[r²SCAN] Zr4BN [Imma]: calculated density = 6.12 g/cm^3, E_compound − E_competing phases = 51 meV per atom, cohesive energy = 6.53 eV atom⁻¹, electronic DOS g(EF) = 0.34 per eV per atom
[r²SCAN] Sr3SeTe2 [C2/m]: a-axis length = 8.027 Å, unit cell dimension b = 4.636 Å, cell parameter along the c axis = 11.39 Å, calculated density = 4.679 g/cm^3, average nearest-neighbor distance = 3.260 Å, avg. distance from Se to its 6 NNs = 3.196 Å
[PBEsol] Na2LaO6I [R-3], -1% biaxial strain in the (11-20) plane (remark: without LO-TO splitting): highest Γ-point phonon frequency = 737 1/cm
[r²SCAN] Z phase (CrNbN), (111)-oriented surface, outermost layer NbN, subsurface Cr: WF = 4.1 eV
[r²SCAN] Sr2PbV2O8 [R3m]: E_hull = 4 meV per atom, cohesive energy = 5.73 eV atom⁻¹, calculated density = 5.50 g/cm^3, formation energy with SOC = -2.744 eV atom⁻¹
[HSE06] HfZrO4 [Pc], defect pair of a substitutional yttrium impurity at the hafnium site and a substitutional magnesium impurity at the hafnium site, chemically ordered alloy (remark: Mg_Hf–Y_Hf(-3) can rearrange into a lower defect; Mg_Hf–Y_Hf can rearrange into a lower defect): metastable (2-/3-) level relative to the valence band maximum = 1.37 eV, metastable (2-/3-) level's depth below the conduction band minimum = 4.21 eV
[r²SCAN] NiAs-type PtBi: platinum 5d density of states at the Fermi energy per eV per platinum atom = 0.32, bismuth 6s density of states at the Fermi energy per eV per bismuth atom = 0.050, bismuth 6p density of states at the Fermi energy per eV per bismuth atom = 0.45
[r²SCAN] Gd2YPt2CuIn3 [Amm2]: zz component of the Gd electric-field-gradient tensor in its principal axis system = 10.0 ×10²¹ V/m², EFG asymmetry parameter η at the Gd site = 0.30, magnitude of e²qQ/h at the Gd site = 307 MHz, highest NQR transition frequency for Gd = 156 MHz, zz component of the Y electric-field-gradient tensor in its principal axis system = 5.08 ×10²¹ V/m², EFG asymmetry parameter η at the Y site = 0.15
[r2SCAN+U] Y2CoPdO6 [P21/c]: b-axis electron effective mass = 2.3 m_e, me* (⊥ ab) = 3.8 m_e, electron effective mass along a = 12 m_e
[r²SCAN] MgNi9In2 [R-3m]: magnetic moment per atom = 0.3 μ_B/atom
[r2SCAN+rVV10] Sr2PdSb2 [C2/m]: ħω_p (intraband, unscreened) = 1.89 eV, smallest principal value of unscreened ħω_p = 1.40 eV, lowest plasmon energy ħω_pl = 12.24 eV, solar absorptance of an opaque sample = 61 %, visible transmittance T_vis at a film thickness of 10 nm = 35 %, width of the photon-energy range with hyperbolic dispersion = 0.11 eV
[r²SCAN] Rh2In9 [P21/c]: volume = 22 Å³/atom